Simulation summary

Within AM05, tetragonal Mn3TaTi2 (110) (P4/mmm) (thickness t = 8.4 Å) (remark: doubtful: it includes the strain energy of another functional's geometry) is found to have an E_surf of 3.17 J m⁻².
rhombohedral Al2LiKCl8 (R-3) was studied in HSE06, where its calculated Eg equals 6.95 eV.
Within r2SCAN+rVV10, tetragonal BiLiTe2 (I41/amd) is found to have an enthalpy of formation of -0.56 eV per atom.
Within r2SCAN, monoclinic Nb2Sc2C3 (C2/m) is found to have an optical reflectivity R at 450 nm of 39 %, an optical reflectivity R at 550 nm of 39 %, an optical reflectivity R at 633 nm of 43 % and an optical reflectivity R at 650 nm of 44 %.